Simulation summary

Si3Sn5 in P-43m | DFT-PBEsol | unit-cell volume (8 atoms) 230.3 Å³
Li8O6Pt in R-3 | r²SCAN+rVV10 | unit-cell volume (hexagonal axes) 373.0 Å³ | number of formula units Z 3
Mg2Si2GeO8 in C2 | r²SCAN+D3(BJ)-ATM | unit-cell volume 242.7 Å³ | number of atoms in the cell 26
BaInSnZn2 in P4/nmm | DFT-r2SCAN | unit-cell volume (10 atoms) 253.8 Å³
GeSn3Te4 in Pm-3m | DFT-r2SCAN | unit-cell volume (8 atoms) 246.3 Å³ | volume per atom 30.79 Å³
Na4CaUO6 in Fdd2 | DFT-r2SCAN | unit-cell volume 1286 Å³ | number of formula units Z 8 | volume per atom 13.40 Å³
Sr3Lu2O5Te in P4/mmm | DFT-HSE06 | unit-cell volume 209.9 Å³ | number of formula units Z 1
In2SSe2 in I4_1md | r²SCAN+rVV10 | unit-cell volume 658.2 Å³ | number of atoms in the cell 20
AlBIn2P4 in Amm2 | DFT-PBEsol | unit-cell volume 323.0 Å³ | number of atoms in the cell 16
Y3Ru2Ni in P4/mmm | r²SCAN+rVV10 | unit-cell volume (Z = 1) 115.0 Å³
Cu2Sb-type Mn2Sb | rVV10 | unit-cell volume 99.54 Å³ | number of atoms in the cell 6
AlGaMgS3Se in Cc | MACE-MPA-0 (machine-learned potential) | unit-cell volume (Z = 4) 661.7 Å³ | volume per atom 23.63 Å³
CaIn3Pd4 in Im-3m | DFT-r2SCAN | unit-cell volume (16 atoms) 291.8 Å³ | volume per atom 18.24 Å³
AlHf3N in Cmcm | r²SCAN+rVV10 | unit-cell volume 329.8 Å³ | number of atoms in the cell 20
MgGa2SnO6 in R3 | WC | unit-cell volume (hexagonal axes, 30 atoms) 321.0 Å³
GaH4Na in F-43m | GAM | unit-cell volume (Z = 4) 360.9 Å³ | volume per atom 15.04 Å³
BiBr6InK2 in R3 | PET-OMat-S (machine-learned potential) | unit-cell volume (hexagonal axes) 1216 Å³ | number of formula units Z 3
B2BaS6Si in P1 | PET-MAD-S 1.6 (machine-learned potential) | unit-cell volume (10 atoms) 193.3 Å³
Ca4BiS2I in I4/mmm | DFT-r2SCAN | unit-cell volume 461.2 Å³ | number of formula units Z 2 | volume per atom 28.83 Å³
Se3Ti in P2_1/m | r²SCAN+D3(BJ) | unit-cell volume 172.4 Å³ | number of atoms in the cell 8 | volume per atom 21.55 Å³
BiNbS6Sr2 in P4/mmm | DFT-PBE | unit-cell volume (Z = 1) 260.4 Å³
B2 MgTl in Pm-3m | DFT-PBEsol | unit-cell volume (Z = 1) 47.40 Å³
MoPt in Pmma | DFT-PBEsol | unit-cell volume 59.50 Å³ | number of formula units Z 2
Cs2PdSe8 in I4_1/acd | vdW-DF2 | unit-cell volume 3289 Å³ | number of formula units Z 8 | volume per atom 37.38 Å³
AgAs2LiSr2 in P-6m2 | BEEF-vdW | unit-cell volume (Z = 1) 151.7 Å³
Ga4Pt2Sc in R-3m | HSE12s | unit-cell volume (hexagonal axes, 21 atoms) 347.9 Å³
C4H5NO4S in P-1 | r²SCAN+D3(BJ) | unit-cell volume (30 atoms) 295.0 Å³
TbErCF2 in P3m1 | DFT-r2SCAN | unit-cell volume (Z = 1) 72.25 Å³
W2SeSTe2 in P1 | r²SCAN+D3(BJ) | unit-cell volume (12 atoms) 275.9 Å³
NbWGeSi3 in P4mm | DFT-r2SCAN | unit-cell volume (Z = 1) 86.22 Å³
YBiO in I4/mmm | r²SCAN+rVV10 | unit-cell volume 2141 Å³ | number of formula units Z 32
Ca4CuPd2 in Cm | DFT-r2SCAN | unit-cell volume (Z = 4) 740.3 Å³